Calculated properties

Electrons in ScB2C2 (space group Pbam) was studied in r²SCAN + SOC (remark: The undoped crystal's own electrons and holes change the coefficient by 10 μV/K or more up to 10²¹ per cm³ at 300 K, up to 10²¹ at 600 K and up to 10²¹ at 900 K, and the second set's often at heavier doping and lower temperature too. Those values hang on the overlap, and on giving electrons and holes the same relaxation time. r2SCAN can close a real gap), where its Seebeck coefficient at 300 K (doping 1e+18 per cm³) equals -3 μV/K, its Seebeck coefficient at 300 K (doping 1e+19 per cm³) equals -3 μV/K, its Seebeck coefficient at 300 K (doping 1e+20 per cm³) equals -3 μV/K and its Seebeck coefficient at 300 K (doping 1e+21 per cm³) equals -2 μV/K. Within r²SCAN, AgLaO<sub>2</sub> (space group R-3m) is found to have a lattice thermal conductivity in its best direction at 300 K by the Boltzmann equation in r2SCAN of 9.24 W/(m K). C3H10CdNO7P (space group No. 9) was studied in HSE, where its calculated band gap equals 6.5 eV. Within PBE0, interstitial O in β-Si3N4 (space group P63/m) is found to have a transition level above valence band (+1/0) of 0.46 eV. Within GGA-PBEsol, the (110) surface of IrRh2Ni2Al5 (space group P4/mmm) (6.2 Å film) is found to have a work function of 4.9 eV. Within HSE, the (101) surface of VPt3Zn2 (space group P4/mmm) (10.7 Å film) is found to have a density of states within about 0.2 eV of the Fermi level of 0.410 states/eV per atom. PuCaNaCl<sub>6</sub> (space group P-31c) was studied in r²SCAN+rVV10, where its sizes of spin moments (with spin-orbit coupling, Pu) equals 4.55 μB and its net spin moment (with spin-orbit coupling) equals 4.86 μB per formula unit. Within r²SCAN, a statistically disordered mixed crystal of SrGd<sub>0.75</sub>Y<sub>1.25</sub>O<sub>4</sub> (space group Pnma) is found to have a formation energy of -3.6 eV/atom. Within PET-MAD-S 1.6 (machine-learned potential), a Bi substitutional in hexagonal-diamond germanium (site fraction 1/48) is found to have a substitution energy of 1.1 eV. Within r²SCAN+rVV10, commensurate CDW 1T-tantalum(IV) selenide (space group P-1) is found to have a states at the Fermi level of 0.18 per eV per atom. Mo<sub>3</sub>MgS<sub>4</sub> (space group P-1) was studied in r²SCAN, where its lattice thermal conductivity along a at 300 K by the Boltzmann equation in r2SCAN equals 1.95 W/(m K), its lattice thermal conductivity along b at 300 K by the Boltzmann equation in r2SCAN equals 2.07 W/(m K), its lattice thermal conductivity along c at 300 K by the Boltzmann equation in r2SCAN equals 2.53 W/(m K), its free path beyond which half of the heat is carried at 300 K by the Boltzmann equation in r2SCAN equals 27.2 nm, its mean lattice thermal conductivity with one isotope of each element at 300 K by the Boltzmann equation in r2SCAN equals 2.17 W/(m K) and its share of the heat-carrying phonons' scattering that is by four-phonon collisions at 300 K by the Boltzmann equation in r2SCAN equals 21.1 %. Within r²SCAN, MgTlO6Br (space group P312) is found to have a calculated band gap of 0.0 eV.